First-principles data

We ran DFT (PBEsol) on MgLa2ZrO (P4/mmm) and found that its volume of the conventional unit cell is 115.5 Å³ and its number of formula units Z is 1.
We ran DFT (r2SCAN) on ZrCo3Rh4 (I4/mmm, tetragonal) and found that its volume of the conventional unit cell (Z = 2) is 219.8 Å³.
When LaNiCd (P-62m, hexagonal) is calculated with DFT (PBEsol), the unit cell volume is 190.8 Å³ and the number of formula units Z is 3.
We ran DFT (r2SCAN) on Al4N2AsSb (Pmm2) (remark: doubtful: the k-mesh, or the interpolation on it, may be too coarse) and found that its cell volume V is 131.6 Å³ and its number of formula units Z is 1.
When Be2SrAs2 (P-3m1, trigonal) is calculated with SOGGA, the unit cell volume (5 atoms) is 92.78 Å³ and the volume per atom is 18.56 Å³.
We ran DFT (LDA) on Mg2AgBr5 (Cmcm, orthorhombic) and found that its unit cell volume is 839.4 Å³, its number of atoms in the cell is 32 and its volume per atom is 26.23 Å³.
When tetragonal titanium beryllide is calculated with SCAN, the unit-cell volume (Z = 2) is 222.6 Å³ and the volume per atom is 8.560 Å³.
We ran MACE-MPA-0 (machine-learned potential) on BaPbTeO6 (P312, trigonal) and found that its cell volume V (9 atoms) is 157.0 Å³.
We ran DFT (PBEsol) on TiMnSb (Pnma, orthorhombic) and found that its volume of the conventional unit cell (Z = 4) is 198.7 Å³.
When vanadium antimonate (P21/m, monoclinic) is calculated with r2SCAN+D4, the unit-cell volume is 186.6 Å³, the number of formula units Z is 2 and the volume per atom is 15.55 Å³.
When K5UBr8 (I-4, tetragonal) is calculated with r2SCAN+U, the unit-cell volume (28 atoms) is 910.8 Å³.
We ran DFT (LDA) on Ga4AlSb5 (Cm, monoclinic) and found that its cell volume V (20 atoms) is 558.2 Å³.
We ran mBEEF on Rb5CuO2Te (P4/mmm, tetragonal) and found that its volume of the unit cell (Z = 1) is 306.1 Å³.
When Lu11Y12ZrO26(O2)11 (P1, triclinic) is calculated with DFT (r2SCAN), the volume of the unit cell (Z = 1) is 898.6 Å³ and the volume per atom is 12.48 Å³.
We ran DFT (PBEsol) on TiTaCo3Al3 (R-3m, rhombohedral) and found that its conventional cell volume (hexagonal axes) is 315.9 Å³ and its number of formula units Z is 3.
When CuHg2BSe2S2 (Pmn21, orthorhombic) is calculated with SevenNet-l3i5 (machine-learned potential), the cell volume is 349.6 Å³, the number of formula units Z is 2 and the volume per atom is 21.85 Å³.